{"formula": "Ag2SO3", "sg": "P21/c", "xc": "r²SCAN+rVV10", "volume of the unit cell (24 atoms) [Å³]": 341.5}
{"formula": "RbSrTiCl₆", "sg": "Cc", "xc": "r²SCAN+U+rVV10", "volume of the unit cell (Z = 4) [Å³]": 947.2}